formula, symmetry, method, result
WAlGe, Fdd2, DFT (r2SCAN), cell volume V (Z = 8) 357.8 Å³
BeTe, P42/mnm, PET-OMat-S (machine-learned potential), cell volume V (Z = 4) 191.3 Å³; volume per atom 23.91 Å³
Ca3ZnO4, Pm, MACE-MPA-0 (machine-learned potential), cell volume V 125.4 Å³; number of atoms in the cell 8
C6H4I2N2O2, P2_1/c, r2SCAN+rVV10, cell volume V (64 atoms) 908.2 Å³